compound  space group  functional  result
cubic double perovskite WMnSr<sub>2</sub>O<sub>6</sub>  #225  r2SCAN+U  volume of the conventional unit cell (Z = 4) 522.4 Å³
boron antimonide  #187  r2SCAN+rVV10  unit cell volume 93.05 Å³; number of atoms in the cell 4
Zr2Ta2NbRu  C2/m  GGA-PBEsol  cell volume (Z = 2) 225.4 Å³
V3W3Cr2  Immm  PET-OMat-S (machine-learned potential)  volume of the unit cell 224.2 Å³; number of atoms in the cell 16
Zr8As3P  I4mm  MACE-MPA-0 (machine-learned potential)  conventional cell volume (24 atoms) 454.1 Å³
Sn<sub>6</sub>AuPtGe<sub>2</sub>  #1  GGA-PBEsol  volume of the unit cell 226.3 Å³; number of formula units Z 1
GeBi<sub>2</sub>Te<sub>4</sub>  #119  GGA-PBE  cell volume V 476.0 Å³; number of formula units Z 2
Zn4S3Se  Amm2  Stillinger-Weber (force field)  cell volume V 332.3 Å³; number of formula units Z 2
LiAlPb2O6  P4/mmm  r²SCAN  volume of the conventional unit cell 142.2 Å³; number of atoms in the cell 10
SnSe  P21/m  DFT-LDA  cell volume V (4 atoms) 101.8 Å³
Y<sub>8</sub>Si<sub>11</sub>  #44  r²SCAN  unit-cell volume 779.8 Å³; number of atoms in the cell 38; volume per atom 20.52 Å³
Ni<sub>6</sub>TiSi  #123  r²SCAN  conventional cell volume 87.12 Å³; number of atoms in the cell 8; volume per atom 10.89 Å³
tungsten trioxide  #113  r²SCAN  unit-cell volume (Z = 4) 223.2 Å³
Zn<sub>2</sub>Si<sub>2</sub>Bi<sub>3</sub>P  #1  PET-OMat-S+D3(BJ) (machine-learned potential)  unit-cell volume (Z = 1) 215.8 Å³; volume per atom 26.98 Å³
Sr4Sb2O  I4mm  SCAN  unit-cell volume (14 atoms) 429.3 Å³; volume per atom 30.67 Å³
CsRb3TeHI  Imm2  GGA-PBEsol  unit cell volume (Z = 2) 576.2 Å³; volume per atom 41.16 Å³
CsRbAu2F8  Imm2  PET-MAD-S 1.6 (machine-learned potential)  volume of the unit cell (24 atoms) 426.2 Å³
thortveitite-type manganese pyrophosphate  #12  CHGNet 0.3.0 (machine-learned potential)  conventional cell volume 262.2 Å³; number of atoms in the cell 22
Th<sub>2</sub>CsI<sub>5</sub>  #1  r2SCAN+rVV10  volume of the conventional unit cell 1302 Å³; number of atoms in the cell 32
LaBa<sub>3</sub>  #65  PET-OMat-S (machine-learned potential)  volume of the conventional unit cell 439.5 Å³; number of atoms in the cell 8
AlZnCuMn  #216  r²SCAN  conventional cell volume 216.8 Å³; number of formula units Z 4
Y<sub>2</sub>GeTe<sub>4</sub>  #166  r2SCAN+rVV10  cell volume V (hexagonal axes, Z = 3) 678.5 Å³; volume per atom 32.31 Å³
AlReNb<sub>6</sub>  #200  r2SCAN+D3(BJ)+SOC  unit cell volume (Z = 1) 136.2 Å³; volume per atom 17.02 Å³
NiPt(BO3)2  R-3  r2SCAN+U  unit cell volume (hexagonal axes) 272.4 Å³; number of formula units Z 3
NaTl-type InLi  -  optB88-vdW  volume of the conventional unit cell (Z = 8) 331.6 Å³
AuPdTe<sub>4</sub>  #12  r2SCAN+rVV10  cell volume V (Z = 2) 304.6 Å³
RuCoYP<sub>2</sub>  #22  r2SCAN+rVV10  unit cell volume 288.0 Å³; number of formula units Z 4
MnAsSe<sub>3</sub>  #12  r2SCAN+rVV10  unit cell volume (Z = 4) 492.0 Å³
In<sub>2</sub>Li<sub>2</sub>SiS<sub>6</sub>  #9  optB88-vdW  conventional cell volume (44 atoms) 975.5 Å³
ordered Hf<sub>0.5</sub>Ti<sub>0.5</sub>Pd<sub>2</sub>  #131  GGA-PBEsol  unit cell volume (24 atoms) 376.5 Å³
ScCr4Fe8  I4/mmm  GGA-PBEsol  unit cell volume 296.1 Å³; number of atoms in the cell 26
TiCl<sub>2</sub>F  #131  HSE06+D3  conventional cell volume 160.2 Å³; number of formula units Z 2